Calculated properties

Tl3BSe3 [P21/m], B on Se's site, site 4f at 0.25 0.58 0.17 | r2SCAN+rVV10 with HSE06 band edges (remark: From another starting structure this defect rearranged the whole cell, so a lower form exists, its energies are upper limits, and its levels may be wrong) | zero phonon line (electron capture at charge +1): 0.65 eV | relaxation energy (electron capture at charge +1): 0.35 eV | mean phonon energy (electron capture at charge +1): 49 meV | classical barrier to nonradiative capture (electron capture at charge +1): 0.06 eV
ZnBe$_2$S$_3$ [Fdd2, #43], zinc-site chromium | r2SCAN with HSE06 band edges | zero phonon line (hole capture at charge -1): 2.75 eV | relaxation energy (hole capture at charge -1): 0.28 eV | mean phonon energy (hole capture at charge -1): 58 meV | lower bound on the Huang Rhys factor (hole capture at charge -1): 4.9 | classical barrier to nonradiative capture (hole capture at charge -1): 5.42 eV | emission peak if radiative (hole capture at charge -1): 2.47 eV